Computed values

1. C40 NbSi2 in P6_422, #181: SevenNet-0 (machine-learned potential) unit cell volume (Z = 3) 133.1 Å³
2. Pb3SnO6 (lead tin oxide) in R-3, #148: DFT-PBEsol volume of the unit cell (hexagonal axes) 432.5 Å³, number of atoms in the cell 30
3. RbLiCoBr4 (rubidium lithium cobalt bromide) in P2_1/m, #11: r2SCAN+U+rVV10 cell volume V (14 atoms) 417.2 Å³
4. Ca3Ga2Ge2 (calcium gallium germanide) in C2/m, #12: DFT-r2SCAN unit cell volume (Z = 2) 337.1 Å³
5. LuInAl2O6 in Cm: DFT-PBEsol volume of the unit cell 239.7 Å³, number of atoms in the cell 20
6. In3Al3N2As4 in P3m1, #156: rMS-RPBEl cell volume 256.3 Å³, number of formula units Z 1
7. YGeO3 in P2_1/c, #14: DFT-r2SCAN unit cell volume (20 atoms) 288.2 Å³, volume per atom 14.41 Å³
8. Zn24Se6S17 in Pm, #6: r2SCANh cell volume (Z = 1) 955.5 Å³
9. Al2NbC3 (aluminum niobium carbide) in Immm, #71: DFT-PBE cell volume V 124.3 Å³, number of atoms in the cell 12, volume per atom 10.36 Å³
10. CI3F3Ge in C2/m, #12: rVV10 unit-cell volume 914.1 Å³, number of formula units Z 4
11. Li2InAsI6 in R-3, #148: PBE0 unit-cell volume (hexagonal axes) 1115 Å³, number of formula units Z 3
12. Na2Pd3Se4 (sodium palladium selenide) in Fmmm, #69: MACE-MPA-0 (machine-learned potential) cell volume 852.5 Å³, number of formula units Z 4
13. Pd-Fe compound PdFe in C2/m, #12: EAM (force field) cell volume (8 atoms) 106.1 Å³
14. zincblende BP: DFT-r2SCAN conventional cell volume 93.08 Å³, number of atoms in the cell 8
15. TlTeS in P1, #1: DFT-PBEsol unit cell volume 169.4 Å³, number of atoms in the cell 6
16. LaTiSbO6 in P312: DFT-r2SCAN unit cell volume 122.7 Å³, number of atoms in the cell 9
17. HgV2P4O14 in P-1, #2: SevenNet-l3i5 (machine-learned potential) volume of the conventional unit cell (Z = 1) 275.6 Å³, volume per atom 13.12 Å³
18. Ti-Ta-W compound Ti2TaW5 in P4_2/mmc, #131: PET-MAD-S 1.6 (machine-learned potential) unit cell volume 259.7 Å³, number of atoms in the cell 16
19. Sr-Ca-Zn compound Sr3Ca3Zn2 in Pmmm, #47: DFT-PBEsol cell volume 567.9 Å³, number of formula units Z 2, volume per atom 35.50 Å³
20. ZrSiC2 in R3m, #160: DFT-PBEsol conventional cell volume (hexagonal axes) 157.7 Å³, number of formula units Z 3, volume per atom 13.14 Å³
21. Mg-Cu-Al compound MgCuAl in Amm2, #38: DFT-r2SCAN conventional cell volume (Z = 8) 377.3 Å³
22. B1 KH: vdW-DF2 cell volume (Z = 4) 181.6 Å³
23. LaCu2Zn2B (lanthanum copper zinc boride) in P4/mmm, #123: HSE12s cell volume V (6 atoms) 97.52 Å³, volume per atom 16.25 Å³
24. Mg-Zr compound MgZr3 in Pm-3m, #221: PET-OMat-S (machine-learned potential) conventional cell volume (Z = 1) 89.60 Å³
25. Ba4FeRe2O12 (barium iron rhenium oxide) in C2/m, #12: PBE+U cell volume 543.8 Å³, number of atoms in the cell 38, volume per atom 14.31 Å³
26. La2RhIn4Si2 in I4/mmm: MACE-MPA-0 (machine-learned potential) volume of the conventional unit cell (18 atoms) 433.7 Å³
27. Cd2SeS in Cmmm, #65: MACE-MPA-0 (machine-learned potential) cell volume V 474.0 Å³, number of formula units Z 4, volume per atom 29.62 Å³
28. RbPbP (rubidium lead phosphide) in P6_3mc, #186: DFT-PBEsol unit cell volume (6 atoms) 195.0 Å³
29. AlB2P2Sb in P3m1, #156: DFT-r2SCAN volume of the unit cell (Z = 1) 100.9 Å³
30. 2H-GdI2: r2SCAN+rVV10 volume of the unit cell 218.7 Å³, number of atoms in the cell 6
31. ScAlCl6 (scandium aluminum chloride) in R3, #146: DFT (LDA) cell volume V (hexagonal axes, 24 atoms) 533.4 Å³
32. Ru-Co-Al compound RuCo4Al5 in P4/mmm, #123: DFT-PBEsol conventional cell volume 116.8 Å³, number of atoms in the cell 10, volume per atom 11.68 Å³